Calculated properties

When niobium trisulfide-I in P-1 is calculated with r2SCAN+rVV10 shifted to the HSE06 gap, the computed energy difference ΔE (absorption onset minus band gap) is 0.31 eV, the direct absorption onset at α = 10 μm⁻¹ is 2.46 eV, the linear absorption coefficient (direct transitions, 589 nm) is 2.8 per μm and the η_max of an ideal 0.5 μm thick solar cell (direct transitions only) is 23.1 %.
We ran r2SCAN+rVV10 shifted to the HSE06 gap on monoclinic USbS4 in C2/m and found that its computed energy difference ΔE (absorption onset minus band gap) is 0.27 eV, its direct absorption onset at α = 10 μm⁻¹ is 2.47 eV, its linear absorption coefficient (direct transitions, 589 nm) is 2.4 per μm and its η_max of an ideal 0.5 μm thick solar cell (direct transitions only) is 22.8 %.
We ran r2SCAN+rVV10 shifted to the HSE06 gap on orthorhombic AuYCaTe2Se in Cmcm and found that its computed energy difference ΔE (absorption onset minus band gap) is 0.43 eV, its direct absorption onset at α = 10 μm⁻¹ is 2.32 eV, its linear absorption coefficient (direct transitions, 589 nm) is 7.3 per μm and its η_max of an ideal 0.5 μm thick solar cell (direct transitions only) is 22.2 %.
When Ra3TiTa2O9 in P-1 is calculated with r2SCAN+U shifted to the HSE06 gap, the computed energy difference ΔE (absorption onset minus band gap) is 0.53 eV, the direct absorption onset at α = 10 μm⁻¹ is 1.41 eV, the linear absorption coefficient (direct transitions, 589 nm) is 19 per μm and the η_max of an ideal 0.5 μm thick solar cell (direct transitions only) is 14.5 %.